Crystal	Symmetry	Functional	Bare Drude plasma energy [eV]	Minimum Drude plasma frequency over polarization directions [eV]	Energy of the lowest-lying plasmon [eV]	Quasi-static Q_LSPR (−ε_1/ε_2) at 633 nm	Solar absorptance of an opaque sample [%]	T_vis of a 10 nm film [%]
Mg-Ag compound Mg4Ag	R-3m	r²SCAN	7.35	7.25	10.08	3.4	10	28